Simulation summary

We ran r2SCAN on SrAl2SiO6 [C2/c] (remark: without LO-TO splitting) and found that its highest zone-center phonon is 1077 cm⁻¹. We ran HSE06 on La on Hg's site in Na2HgO2 [I4/mmm] (remark: further charges may be stable) and found that its transition level above valence band (+1/0) is 2.26 eV, its transition level below conduction band (+1/0) is 0.69 eV, its transition level above valence band (0/-1) is 2.64 eV and its transition level below conduction band (0/-1) is 0.32 eV. When Cs2ZnNiF6 [R-3m] is calculated with HSE06, the calculated least direct gap is 6.23 eV. We ran DD-RSH-CAM+SOC on Cs2AgRhCl6 [P-3m1] (-1% biaxial strain parallel to (10-10)) and found that its calculated smallest direct gap is 5.079 eV. When CuSbS [Pmn21] is calculated with r2SCAN, the quadrupole coupling size (Sb) is 254 MHz, the highest NQR line (Sb) is 74.0 MHz, the field gradient Vzz (S) is 8.01 ×10²¹ V/m², the field gradient's asymmetry (S) is 0.37, the quadrupole coupling size (S) is 13.4 MHz and the highest NQR line (S) is 6.88 MHz. We ran DD-RSH-CAM+SOC on Cs2AsOF5 [I4mm] and found that its calculated band gap is 9.28 eV. We ran r²SCAN+U+rVV10 on the (001) surface of MnSO3·3H2O [P21/c] (ending in half a plane of H over half a plane of H and O) and found that its empty surface states below conduction bottom is 0.55 eV and its tensile surface stress averaged over directions is 0.7 N/m. We ran r2SCAN on Fe2PdP [Cmcm] and found that its field gradient Vzz (Fe) is 2.40 ×10²¹ V/m², its field gradient's asymmetry (Fe) is 0.26, its field gradient Vzz (P) is 4.09 ×10²¹ V/m² and its field gradient's asymmetry (P) is 0.52. We ran SevenNet-0 (machine-learned potential) on Ti6Tl2O [Fm-3m] and found that its formation energy is -0.61 eV per atom. We ran r²SCAN+rVV10 on In2ZrCl6 [P-31m] (remark: doubtful) and found that its electron effective mass is 1.94 electron masses. We ran HSE06 on AmSb3O9 [Cmcm] and found that its calculated band gap is 3.00 eV. We ran r2SCAN on Ta3Pd2 [I4/mmm] (-1% biaxial strain parallel to (001)) and found that its strain normal to the (001) plane is 1.312 %.